With PET-OMAD-S (machine-learned potential), we obtain for the tantalum antimonide Ta3Sb4 (I4/mmm, tetragonal) a volume of the conventional unit cell of 286.3 Å³ and a number of formula units Z of 2.
Calculations on TiNb2Co6Ga3 (Immm) with DFT-PBEsol yield a volume of the unit cell of 299.2 Å³ and a number of formula units Z of 2.
Calculations on intermetallic MnFe4 (Fmmm, orthorhombic) with DFT-r2SCAN yield a unit cell volume of 242.0 Å³ and a number of atoms in the cell of 20.
With DFT (LDA), we obtain for HfSSe (Pnma, orthorhombic) a conventional cell volume (Z = 4) of 240.8 Å³.
Calculations on Cs2CrI3Br (Pmn2_1, orthorhombic) with r²SCAN+U yield a volume of the unit cell of 716.1 Å³ and a number of atoms in the cell of 14.
With DFT-HSE06, we obtain for the lanthanum bismuth oxide LaBiO4 (Cmc2_1, orthorhombic) a volume of the conventional unit cell (24 atoms) of 357.1 Å³ and a volume per atom of 14.88 Å³.
With r²SCAN+rVV10, we obtain for the vanadium molybdenum oxide V2MoO8 (Cm, monoclinic) a unit cell volume (22 atoms) of 284.4 Å³.
Calculations on NaCaLaBr6 (P3) with DFT-HSE06 yield a volume of the unit cell (Z = 1) of 255.5 Å³.
With DFT-PBEsol, we obtain for L12 CrPd3 (Pm-3m, cubic) a unit cell volume (Z = 1) of 56.83 Å³.
With DFT-PBE, we obtain for Cs2AgInCl6 double perovskite (Fm-3m, cubic) a volume of the conventional unit cell of 1209 Å³ and a number of atoms in the cell of 40.
With BLYP, we obtain for the copper oxide CuO (P4_2/mmc, tetragonal) a conventional cell volume (4 atoms) of 46.89 Å³.
Calculations on intermetallic Gd2MgZn (Fm-3m, cubic) with DFT-r2SCAN yield a volume of the conventional unit cell of 405.0 Å³, a number of formula units Z of 4 and a volume per atom of 25.31 Å³.